| formula | space group | case | functional | remark | result |
|---|---|---|---|---|---|
| I41/a BaWO4(001) on Fd-3m ZnGa2O4(100) | - | - | r2SCAN+rVV10 with HSE06 band edges | - | valence offset (film less substrate) 0.06 eV; conduction offset (film less substrate) 1.85 eV |
| Y3ScRu8 | R3m, no. 160 | - | r2SCAN | - | mean Bader charge (Y) 1.62 e; mean Bader charge (Sc) 1.58 e; mean Bader charge (Ru) -0.81 e |
| wolframite InTaO4 | P2/c | In 3d5/2 core level | HSE06 | - | binding energy from the valence band top 439.10 eV |
| chalcopyrite CdSiSb2 | - | - | r2SCAN with spin–orbit coupling | The undoped crystal's own electrons and holes change the coefficient by 10 μV/K or more up to 10¹⁹ per cm³ at 900 K, and the second set's often at heavier doping and lower temperature too. Those values hang on the gap, and on giving electrons and holes the same relaxation time. r2SCAN usually makes a gap too narrow. HSE06 gives these bands a gap of 0.84 eV | undoped carriers of each sign (300 K) 4.2e+13 per cm³; undoped carriers of each sign (600 K) 3.8e+16 per cm³; undoped carriers of each sign (900 K) 7.2e+17 per cm³ |
| BiSe2 (bismuth diselenide) | C2/m, no. 12 | I incorporated on the Se sublattice (I_Se), site 4i at 0.35 0 0.39 | r2SCAN+rVV10 with HSE06 band edges | - | transition level above valence band (+1/0) 1.03 eV; transition level below conduction band (+1/0) 0.00 eV |
| Sb0.56Te0.29Se0.15 glass | - | - | r2SCAN+rVV10 | a learned potential made the glass | density 5.829 g/cm³; Young's modulus 23.801 GPa; mean coordination 2.670; mean bond length 2.837 Å; formation energy -0.004 eV/atom |
| Al3P2As | C222, no. 21 | at 4.5 GPa | r2SCAN | - | volume 20.3 Å³ per atom |
| ScNi4P3 | P4/mmm, no. 123 | - | r2SCAN | - | states at the Fermi level per eV per atom of its element (Sc 3d) 0.65; states at the Fermi level per eV per atom of its element (Ni 3d) 0.62; states at the Fermi level per eV per atom of its element (P 3p) 0.29 |
| LaNiO4 | P-1, no. 2 | -1% uniaxial strain along [001] | HISS | - | net moment 0.17 μB per atom |
| Ge7Si | Cm | +2.25% shear strain between [100] and [010] | MACE-MPA-0 (machine-learned potential) | - | lowest optical phonon at the zone centre (negative if imaginary) 70.29 cm⁻¹ |
| RhCu5 | C2/m, no. 12 | - | r2SCAN | - | bulk modulus 179 GPa |
| Sn7S5Se2 | R-3m, no. 166 | - | r2SCAN | - | lowest optical phonon at the zone centre (negative if imaginary) -70.75 cm⁻¹ |